{"compound": "FrSnS₃", "space_group": "P1̄, #2", "method": "r2SCAN+rVV10 shifted to the HSE06 gap", "optical absorption edge at 1 μm⁻¹ (direct transitions only) [eV]": 2.94, "calculated absorption onset relative to the band gap [eV]": 0.19, "optical absorption edge at 10 μm⁻¹ (direct transitions only) [eV]": 3.55, "absorption coefficient at 589 nm from direct transitions [per μm]": 0.00, "ideal solar cell efficiency for a 0.5 μm thick absorber with direct absorption only [%]": 4.5}
{"compound": "TaSi2 on Si(110), with segregated Mg", "method": "r2SCAN with HSE06 band edges", "remark": "this method failed its lab check", "Schottky barrier height for electrons [eV]": 0.25, "Schottky barrier height for holes [eV]": 0.87}
{"compound": "VPd3Au2", "space_group": "Cmmm", "system": "on the lattice of TiPd3Au2", "method": "optB86b-vdW", "magnetic moment [μ_B/atom]": 0.27}
{"compound": "RbFeS2", "space_group": "C2/c", "method": "r2SCAN+rVV10", "∂Eg/∂p [meV/GPa]": -35.6, "calculated dE_g/d ln V [eV]": 0.75, "calculated V(∂Eg^dir/∂V) [eV]": 0.81, "d(log moment)/d(log volume)": 0.20, "incompressibility K [GPa]": 21.0}
{"compound": "Ag2ZnI3Br", "space_group": "Pmn21", "method": "r2SCAN+rVV10", "Vzz at the Ag nucleus [×10²¹ V/m²]": -2.89, "EFG asymmetry parameter η at the Ag site": 0.80, "Vzz at the Zn nucleus [×10²¹ V/m²]": 0.93, "EFG asymmetry parameter η at the Zn site": 0.68, "absolute value of the nuclear quadrupole coupling constant of zinc [MHz]": 2.75, "highest NQR transition frequency for Zn [MHz]": 0.768}
{"compound": "Pu2Pt2Pb", "space_group": "P4/mbm", "method": "PBEsol+SOC", "magnetic moment [μ_B/atom]": 1.84}
{"compound": "CaPb₅", "space_group": "P4/mmm, #123", "system": "(113) surface", "method": "r2SCAN meta-GGA", "vacuum work function [eV]": 3.65}
{"compound": "GeSiON₂", "space_group": "P2₁, #4", "method": "r2SCAN meta-GGA", "mean vibrational wavenumber of the Ge sublattice [cm⁻¹]": 298, "mean vibrational wavenumber of the Si sublattice [cm⁻¹]": 557, "mean vibrational wavenumber of the O sublattice [cm⁻¹]": 493, "mean vibrational wavenumber of the N sublattice [cm⁻¹]": 666}
{"compound": "PdIBr", "space_group": "P4₂/n, #86", "method": "r2SCAN, harmonic", "lowest Γ-point optical phonon frequency (r2SCAN, negative if imaginary) [cm⁻¹]": -1, "highest zone-centre mode frequency from r²SCAN, neglecting LO–TO splitting [cm⁻¹]": 238, "ω_min at cell-doubling q-points (r2SCAN, negative if imaginary) [cm⁻¹]": -12, "r2SCAN imaginary soft-mode frequency (most negative value, 0 if none) [cm⁻¹]": -12, "maximum phonon frequency (r2SCAN) [cm⁻¹]": 240}
{"compound": "Sc₂HfNi₄Ge₂Si₂", "space_group": "Immm, #71", "method": "r2SCAN meta-GGA", "C11 [GPa]": 280, "C12 [GPa]": 104, "C13 [GPa]": 83.7, "C22 [GPa]": 297, "C23 [GPa]": 73.8, "C33 [GPa]": 302}
{"compound": "Li2LaAlO4", "space_group": "I-42m", "system": "+0.8% biaxial strain in the (110) plane", "method": "PBE0", "calculated band-gap energy [eV]": 7.26}
{"compound": "SrSe₂", "space_group": "I4/mcm, #140", "system": "calculated at 600 K", "method": "r2SCAN+rVV10", "cubic anharmonic force as a percentage of the harmonic force at classical thermal displacements": 28, "% of heat-carrying phonon scattering from 4ph processes": 15, "Wigner coherence term as a percentage of total κL": 12}
{"compound": "Ca₂Sn", "space_group": "Pnma, #62", "method": "r2SCAN + SOC", "remark": "The undoped crystal's own electrons and holes change the coefficient by 10 μV/K or more up to 10¹⁹ per cm³ at 600 K and up to 10²⁰ at 900 K, and the second set's often at heavier doping and lower temperature too. Those values, of which some even have their sign reversed, hang on the gap, and on giving electrons and holes the same relaxation time. r2SCAN usually makes a gap too narrow. HSE06 gives these bands a gap of 0.37 eV", "σcc/τ at zero doping and T = 300 K [×10¹⁸ per Ω m s]": 0.0022, "σcc/τ at zero doping and T = 600 K [×10¹⁸ per Ω m s]": 0.16, "σcc/τ at zero doping and T = 900 K [×10¹⁸ per Ω m s]": 0.84}
{"compound": "Cu₅Sn", "space_group": "C2, #5", "method": "DFT (PBEsol)", "lowest zone-center optical phonon frequency (negative if imaginary) [cm⁻¹]": 79.45}
{"compound": "Cu₂MgSnTe₄", "space_group": "I4̄, #82", "system": "V_Cu, crystallographic site 2c, frac. coords. [0, 0.5, 0.25]", "method": "DD-RSH-CAM", "acceptor ionization energy (0/-) [eV]": 0.05, "transition level ε(0/-) measured down from the CBM [eV]": 0.85}
{"compound": "Li₂BaMg₂Ge₂", "space_group": "R3̄m, #166", "method": "r2SCAN meta-GGA", "remark": "metallic, and in good metals electrons carry most of the heat", "electronic thermal conductivity at 300 K from the Wiedemann–Franz law (PBEsol) [W/m·K]": 10, "B/G": 1.22, "longitudinal wave velocity [km s⁻¹]": 4.86, "S-wave velocity VS [km s⁻¹]": 3.04, "average speed of sound [km s⁻¹]": 3.35, "Debye temperature θD [K]": 352, "minimum lattice thermal conductivity [W/m·K]": 0.76}
{"compound": "a-SiC₀.₃₇ (density 2.223 g/cm³)", "method": "r2SCAN+rVV10", "remark": "a learned potential made the glass", "minimum thermal conductivity κ_min at 300 K from the Cahill model [W/m·K]": 1.2, "Cahill-Pohl minimum thermal conductivity at high temperature [W/m·K]": 1.4, "longitudinal acoustic (LA) sound velocity vLA [km s⁻¹]": 7.70, "shear wave velocity [km s⁻¹]": 4.91}
{"compound": "TiRh₄Zn₂Al", "space_group": "P4/mmm, #123", "system": "Ta_Ti, 1/4 substitution", "method": "optB88-vdW", "remark": "doubtful: it includes the strain energy of another functional's geometry", "substitution energy E_sub [eV]": 0.50}
{"compound": "Cs₂Ag₂GeS₄", "space_group": "Fddd, #70", "method": "HSE06 hybrid DFT", "calculated minimum direct band gap [eV]": 3.10, "calculated Eg^SOC [eV]": 3.07}
{"compound": "MgZnGa₅", "space_group": "P4/mmm, #123", "method": "r2SCAN meta-GGA", "Zn 3d contribution to N(EF) in states per eV per Zn atom": 0.017, "Ga 4s contribution to N(EF) in states per eV per Ga atom": 0.11, "Ga 4p contribution to N(EF) in states per eV per Ga atom": 0.34}
{"compound": "cubic Li₂Se(110)/rhombohedral B₆As(101̄1) interface", "method": "r2SCAN+rVV10", "W_sep [J/m2]": 1.02, "shortest distance across the interface [Å]": 2.11, "interface dipole Δ [eV]": -2.05}
{"compound": "a-InGaZnO₄", "system": "W_Ga, site-to-site average", "method": "HSE06 hybrid DFT", "remark": "this method failed its lab check; a learned potential made the glass", "transition level ε(3+/2+) measured from the VBM [eV]": 2.64, "transition level ε(3+/2+) measured down from the CBM [eV]": 0.03, "transition level ε(2+/+) measured from the VBM [eV]": 2.72, "transition level ε(2+/+) measured down from the CBM [eV]": 0.00}
{"compound": "MnF₅", "space_group": "Pbcm, #57", "method": "r2SCAN+U+rVV10", "Curie temperature TC [K]": 19, "T_ord (mean field) [K]": 26, "θCW [K]": 26, "spin wave (SW) bandwidth WSW [meV]": 15, "spin wave stiffness D [meV Å²]": 19, "micromagnetic exchange constant [pJ/m]": 0.21}
{"compound": "Co₃B", "space_group": "Pnma, #62", "system": "(010) surface, top layer a half layer of Co, then Co", "method": "r2SCAN meta-GGA", "vacuum work function [eV]": 4.48}
{"compound": "BaAgSnSb", "space_group": "Cmcm", "method": "MACE-MPA-0 (machine-learned potential)", "lowest zone-center optical phonon frequency (negative if imaginary) [cm⁻¹]": 24.31}
{"compound": "CsLaPo₂", "space_group": "R3̄m, #166", "method": "r2SCAN+rVV10 shifted to the HSE06 gap", "real part of the refractive index at 589 nm with the electric field perpendicular to c": 3.02, "index of refraction for c-polarized light (589 nm)": 2.74}
{"compound": "Y₄AuZn₂Al", "space_group": "R3̄m, #166", "method": "HSE06 hybrid DFT", "calculated band-gap energy [eV]": 0.00}
{"compound": "SrMg₆In₂", "space_group": "P4/mmm, #123", "method": "r2SCAN meta-GGA", "formation enthalpy [eV per atom]": -0.20}
{"compound": "Nb₄GaGe", "space_group": "P4/mcc, #124", "system": "(101) surface, 8.0 Å thick film", "method": "DFT (PBEsol)", "surface formation energy [J/m2]": 2.37}
{"compound": "ordered AlSb₀.₂₅As₀.₇₅", "space_group": "P4̄3m, #215", "system": "Se_As", "method": "a hydrogen-like model (on r2SCAN+rVV10's band mass)", "remark": "a hydrogen-like estimate", "donor level below the CBM (HSE06) [eV]": 0.03, "HSE06-calculated depth ΔE of the deepest defect level from the closer of Ec and Ev [eV]": 0.03}
{"compound": "CoNi₂Zn", "space_group": "R3̄m, #166", "system": "(112̄0) surface, 5.0 Å thick film", "method": "r2SCAN meta-GGA", "calculated band-gap energy [eV]": 0.00}
{"compound": "CaCoRu₂B₂", "space_group": "Cmmm, #65", "method": "r2SCAN meta-GGA", "d(log moment)/d(log volume)": 1.52, "incompressibility K [GPa]": 177}